- Ti2Nb3ZrN6 (P3m1): SevenNet-l3i5 (machine-learned potential) unit cell volume (Z = 1) 129.3 Å³
- CrB-type calcium monosilicide (Cmcm, no. 63): DFT (PBEsol) conventional cell volume 184.6 Å³, number of formula units Z 4